First-principles data

CrInF6 (R-3) (at 300 K) was studied in r2SCAN+U, where its lattice thermal conductivity (a) equals 5.5 W/(m K), its lattice thermal conductivity (b) equals 5.5 W/(m K) and its lattice thermal conductivity (c) equals 8.2 W/(m K). Within r2SCAN, MnMoAs2 (Pmn21) is found to have a net magnetic moment of 0.77 μB/atom.